B₆NSb₅ (space group Pmm2) was studied in GGA-PBEsol, where its unit cell volume (Z = 1) equals 189.5 Å³ and its volume per atom equals 15.79 Å³. CaLa₅Si₁₂ON₂₁ (space group Cm) was studied in HSE, where its unit cell volume equals 996.0 Å³, its number of atoms in the cell equals 80 and its volume per atom equals 12.45 Å³. Within HSEsol, Hg₂CdTeSe₂ (space group I4̄m2) is found to have a unit cell volume (12 atoms) of 360.2 Å³. Within r²SCAN, MnFe₂Pt intermetallic (space group I4/mmm) is found to have a unit cell volume (Z = 2) of 106.6 Å³. the niobium zirconium tantalum selenide NbZrTaSe₆ (space group P3m1) was studied in GGA-PBE, where its unit cell volume (Z = 1) equals 191.1 Å³ and its volume per atom equals 21.23 Å³. Within r²SCAN, the rhenium aluminum silicide Re₉Al₈Si₁₀ (space group I4mm) is found to have a unit cell volume of 723.1 Å³ and a number of formula units Z of 2. BaSrCd4Ag2Zn2 (space group Amm2) was studied in optB86b-vdW, where its unit cell volume equals 491.8 Å³ and its number of atoms in the cell equals 20. NaZnSb (space group P4/nmm) was studied in SevenNet-0 (machine-learned potential), where its unit cell volume equals 153.3 Å³, its number of atoms in the cell equals 6 and its volume per atom equals 25.55 Å³. the magnesium palladium oxide Mg₂PdO₄ (space group Cmmm) was studied in r2SCAN+D3(BJ), where its unit cell volume equals 149.4 Å³ and its number of formula units Z equals 2. Within r²SCAN, RhIr₂Pt intermetallic (space group P4mm) is found to have a unit cell volume (Z = 1) of 57.44 Å³. YPt₂In intermetallic (space group Fm3̄m) was studied in r²SCAN, where its unit cell volume (16 atoms) equals 309.1 Å³ and its volume per atom equals 19.32 Å³. SnGe₂Te₃ (space group Cm) was studied in rev-vdW-DF2, where its unit cell volume equals 370.8 Å³, its number of formula units Z equals 2 and its volume per atom equals 30.90 Å³. CdInGaGeN₄ (space group Pc) was studied in r2SCANh, where its unit cell volume equals 209.4 Å³ and its number of atoms in the cell equals 16. the yttrium manganese iron carbide Y₃MnFe₂C₆ (space group Amm2) was studied in r²SCAN, where its unit cell volume equals 299.0 Å³ and its number of formula units Z equals 2. Within PBEsol+D3(BJ)-ATM, SrGeBr₆ (space group Fm3̄m) is found to have a unit cell volume (Z = 4) of 1264 Å³. BaYbLuNiO5 (space group Imm2) was studied in HSE (remark: doubtful: the pseudopotential, basis or grid may have caused an error), where its unit cell volume equals 236.7 Å³ and its number of atoms in the cell equals 18. Within GGA-PBEsol, the lead germanide PbGe₃ (space group P3m1) is found to have a unit cell volume (Z = 2) of 216.0 Å³ and a volume per atom of 27.00 Å³. the chromium gallium germanide CrGa₄Ge (space group C2) was studied in r²SCAN, where its unit cell volume (144 atoms) equals 2660 Å³. Within GGA-PBEsol, the cadmium zinc sulfide Cd₄ZnS₅ (space group I4̄m2) is found to have a unit cell volume of 470.3 Å³ and a number of atoms in the cell of 20. Within r2SCAN+rVV10, LiLaSn₂ intermetallic (space group Cmcm) is found to have a unit cell volume of 398.7 Å³ and a number of atoms in the cell of 16. Within GGA-PBEsol, 2H-gallium arsenide is found to have a unit cell volume of 90.55 Å³ and a number of formula units Z of 2. Within PET-OMat-S (machine-learned potential), In₅P₂As₃ (space group Imm2) is found to have a unit cell volume of 566.5 Å³, a number of formula units Z of 2 and a volume per atom of 28.33 Å³. Within r2SCAN+U, the francium potassium vanadium fluoride Fr₂KVF₆ (space group R3̄m) is found to have a unit cell volume (hexagonal axes) of 573.6 Å³ and a number of formula units Z of 3. Within GGA-PBEsol, ScCoPd₂ intermetallic (space group P4/mmm) is found to have a unit cell volume of 57.72 Å³ and a number of formula units Z of 1.